Simulation summary

Within r2SCAN, Cu2AuVSe4 [P-3m1] (remark: the magnetic order is undecided) is found to have a total spin moment of 1.71 μB/formula unit.

Within r2SCAN+rVV10, IrSBr [R-3] is found to have a total spin moment of 0.00 μB/formula unit.

Pr2PbN [P6_3/mmc] was studied in r2SCAN (remark: 4f moments left out), where its total spin moment equals 0.00 μB/formula unit.

MgMn6Sn5Ge [P6mm] was studied in r2SCAN+rVV10 (remark: another spin order may be lower), where its total spin moment equals 20.07 μB/formula unit.

Within r2SCAN, CoPt2Ni2 [Imm2] (remark: another spin order may be lower) is found to have a total spin moment of 4.21 μB/formula unit.

Within r2SCAN, BaLaAg2O4 [P4/mmm] is found to have a total spin moment of 0.00 μB/formula unit.

Zr2TaNb6Pb [Pmma] was studied in PBEsol, where its total spin moment equals 0.00 μB/formula unit.

Cs4Th3PuS8 [R-3m] was studied in r2SCAN+rVV10, where its total spin moment equals 0.00 μB/formula unit.